CoRbF₃ in Pm3̄m / PBE+D3 / calculated band gap 0.7 eV
USbS in I4/mmm / PBEsol / formation enthalpy -0.8 eV per atom
ZnGaInO₄ in P2/m, complex of Al incorporated on the Ga sublattice and an interstitial H atom, atomically ordered alloy / HSE06 / net magnetic moment of the defect with charge +1 0 Bohr magnetons
PtAg₂F₆ in P4₂/mnm / r²SCAN / modulus of volume elasticity 50 GPa
Ni₂Nb in Cmcm / SevenNet-0 (machine-learned potential) / bulk modulus 203 GPa
Al₅PSb₄ in Imm2 / PBEsol / hole conductivity effective mass (directional harmonic mean) 0.297 m₀ / polycrystalline shear modulus in the Voigt-Reuss-Hill approximation 31.44 GPa / modulus of elasticity (Hill average) 79.96 GPa / Hill-averaged Poisson ratio 0.272 / Vickers hardness H_V from an empirical formula 4.747 GPa
RhCa₂ in I4/mmm / r2SCAN+rVV10 / Ca 3d contribution to N(E_F) in states per eV per Ca atom 0.34 / Rh 4d contribution to N(E_F) in states per eV per Rh atom 0.23
Ga₃KRb in I4/mmm / r²SCAN / E(VB) − E(VB−1) 0.28 eV
Ra2NiF6 in I4/mmm / r2SCAN+U / V_zz at the Ra nucleus -0.051 ×10²¹ V/m² / asymmetry parameter η of the Ra EFG tensor 0.01 / V_zz at the Ni nucleus -7.06 ×10²¹ V/m² / asymmetry parameter η of the Ni EFG tensor 0.00 / Ni quadrupolar coupling constant C_Q (absolute value) 27.7 MHz / highest ν_NQR(Ni) 13.8 MHz
OsNb₂B₂ in P4/mnc / r²SCAN / B quadrupolar coupling constant C_Q (absolute value) 0.286 MHz / highest ν_NQR(B) 0.143 MHz
Sc5As4S in Immm / r²SCAN / phonon energy at which the cumulative resistivity at 77 K reaches 50% of its total 22 meV
Sc₂TeS₂ in Immm / r2SCAN+rVV10 / root-mean-square displacement of scandium atoms along a at 298 K 0.088 angstrom / RMS atomic displacement (Sc, b axis, 298 K) 0.083 angstrom / √⟨u_c²⟩ of Sc at 298 K 0.101 angstrom / root-mean-square displacement of tellurium atoms along a at 298 K 0.082 angstrom / RMS atomic displacement (Te, b axis, 298 K) 0.247 angstrom / √⟨u_c²⟩ of Te at 298 K 0.084 angstrom
PtAsO2F6 in Cmmm / rVV10 / formation enthalpy -1.1 eV per atom
CdAlSbTe in R3m, Si on Al's site / DD-RSH-CAM / (+/0) charge transition level above the VBM 1.64 eV / (+/0) charge transition level below the CBM 0.34 eV / (0/-) charge transition level above the VBM 1.82 eV
HgMg₂S₃ in Fdd2 / r²SCAN / r2SCAN band gap without spin-orbit coupling 2.20 eV
AlTiSb in I4/mmm / r²SCAN / Fermi-level density of states 0.33 per eV per atom
CrTiP in P6̄2m / r²SCAN / directionally averaged linear thermal expansion coefficient α_L at 100 K 4.6 ppm/°C / directionally averaged linear thermal expansion coefficient α_L at 200 K 9.2 ppm/°C / directionally averaged linear thermal expansion coefficient α_L at 300 K 10.9 ppm/°C / directionally averaged linear thermal expansion coefficient α_L at 400 K 11.6 ppm/°C / directionally averaged linear thermal expansion coefficient α_L at 500 K 12.0 ppm/°C / directionally averaged linear thermal expansion coefficient α_L at 700 K 12.4 ppm/°C
iron-boron amorphous alloy (74 at.% Fe and 26 at.% B) / r²SCAN (remark: a learned potential made the glass) / volumetric mass density 7.24 g cm⁻³
HgBe4SSe4 in R3m / PET-OMAD-S (machine-learned potential) (remark: without LO-TO splitting) / highest-frequency Γ mode without LO–TO splitting 608 cm^-1
NaSn in I41/acd / r²SCAN / largest principal value of the r2SCAN BTE lattice thermal conductivity tensor at 300 K 0.43 W/m·K
BaIn2Sn6 in Immm / r²SCAN / barium 5p occupation number per atom 6.0 / normalized first moment of the occupied Ba 5p projected density of states about E_F -14.56 eV / indium 5s occupation number per atom 1.5 / normalized first moment of the occupied In 5s projected density of states about E_F -4.37 eV / indium 5p occupation number per atom 1.6 / normalized first moment of the occupied In 5p projected density of states about E_F -3.98 eV
Sc2TiO5 in Cmcm, holes / HSE06 + spin-orbit coupling / Seebeck coefficient α for a doping density of 1e+18/cm³ at 600 K 715 μV/K / Seebeck coefficient α for a doping density of 1e+19/cm³ at 600 K 517 μV/K / Seebeck coefficient α for a doping density of 1e+20/cm³ at 600 K 321 μV/K / Seebeck coefficient α for a doping density of 1e+21/cm³ at 600 K 143 μV/K
RbLaMgCl6 in P-31c / r2SCAN+rVV10 shifted to the HSE06 gap / static refractive index n(0) 1.62 / high-frequency dielectric constant ε_∞ 2.63 / n(589 nm) 1.64 / Δn(λ → ∞) 0.027 / Δn at 589 nm 0.029 / Abbe number 47
RbSbS₂ in P1̄, N incorporated on the S sublattice, Wyckoff 2i, x = 0.29, y = 0.38, z = 0.62, growth conditions giving the defect its lowest formation energy / r2SCAN+rVV10 with HSE06 band edges / charge-state +2 formation energy (E_F at the VB maximum) 1.79 eV / charge-state 0 formation energy (E_F at the VB maximum) 2.94 eV / charge-state -1 formation energy (E_F at the VB maximum) 3.93 eV
C₁₀H₂₂O₂Sn in P1̄ / r2SCAN+rVV10 / G-modulus 5.3 GPa / Young modulus 13.4 GPa / Poisson's ratio 0.27 / crystal density 1.65 g cm⁻³ / B 9.1 GPa / universal elastic anisotropy index 3.5
Pd₃NiZrHf₂As₄ in Pm / r²SCAN / V_zz at the Zr nucleus -1.90 ×10²¹ V/m² / asymmetry parameter η of the Zr EFG tensor 0.40 / Zr quadrupolar coupling constant C_Q (absolute value) 8.09 MHz / highest ν_NQR(Zr) 2.36 MHz / V_zz at the Ni nucleus 1.34 ×10²¹ V/m² / asymmetry parameter η of the Ni EFG tensor 0.12
Ir₆Y₂B in Fm3̄m / r²SCAN / Im ε_inter at ħω = 3 eV 23 / Im ε_inter at ħω = 5 eV 13
H₅NCl₂ in Imm2 / r2SCAN+D3(BJ) (remark: without LO-TO splitting) / highest-frequency Γ mode without LO–TO splitting 3306 cm^-1
MnInTeO6 in Pc / r2SCAN+U / tellurium 5s occupation number per atom 0.7 / occupied Te 5s band centre relative to the VBM -10.42 eV / tellurium 5p occupation number per atom 1.2 / occupied Te 5p band centre relative to the VBM -6.32 eV / oxygen 2p occupation number per atom 5.0 / occupied O 2p band centre relative to the VBM -3.42 eV
Au₂CuMg₈ in Immm / r²SCAN / V_zz at the Cu nucleus 2.07 ×10²¹ V/m² / asymmetry parameter η of the Cu EFG tensor 0.73 / Cu quadrupolar coupling constant C_Q (absolute value) 11.0 MHz / highest ν_NQR(Cu) 5.98 MHz
BaIn2(P2O7)2 in C2/c, at 600 K / r²SCAN / median phonon mean free path for heat conduction 2.5 nm / median group speed of heat-conducting phonon modes 2.3 km s⁻¹ / thermal-conductivity-weighted median phonon lifetime 1.1 ps
alpha-Al₂O₃ in R3̄c, complex of Ca incorporated on the Al sublattice and a vacancy on the O sublattice / HSE06 / E_b (positive if bound) for Fermi energy at the valence band edge 0.71 eV / E_b (positive if bound) for Fermi energy at mid-gap 1.64 eV / E_b (positive if bound) for Fermi energy at the conduction band edge 0.30 eV / E_b (positive if bound) for neutral defects 4.70 eV